TbAgSb$_2$ [No. 129]
functional: DFT-r2SCAN
unit cell volume: 196.6 Å³
number of formula units Z: 2

TiSi$_3$O$_8$ [No. 65]
functional: rigid-ion Morse (force field)
unit cell volume: 212.6 Å³
number of formula units Z: 2

SnSTe [No. 156]
functional: rev-vdW-DF2
unit cell volume (6 atoms): 161.7 Å³
volume per atom: 26.95 Å³

Ga$_2$AlPAs$_2$ [No. 44]
functional: RPBE
unit cell volume (12 atoms): 281.7 Å³